First-principles data

Ga2AlAs3 (P3m1) by PBEsol → unit cell volume 273.1 Å³, number of atoms in the cell 12
Hg2SSe (Cm, no. 8) by PET-OMat-S (machine-learned potential) → unit cell volume 462.4 Å³, number of formula units Z 4
Y2CI2 (P-3m1) by r²SCAN+rVV10 → cell volume (5 atoms) 134.9 Å³
Ta2VSb (Ama2) by r²SCAN → unit cell volume (16 atoms) 275.7 Å³, volume per atom 17.23 Å³
VNi2Zn (P4/mmm, no. 123) by MACE-MPA-0 (machine-learned potential) → cell volume 48.39 Å³, number of atoms in the cell 4, volume per atom 12.10 Å³
BaSr3O4 (Pm-3m) by r²SCAN → unit cell volume 146.5 Å³, number of formula units Z 1
K2TeI2Br2 (P4_2/mnm, no. 136) by r²SCAN → conventional cell volume 569.5 Å³, number of atoms in the cell 14, volume per atom 40.68 Å³
K2NaSbO4 (I-4, no. 82) by r²SCAN → unit-cell volume 289.2 Å³, number of atoms in the cell 16, volume per atom 18.07 Å³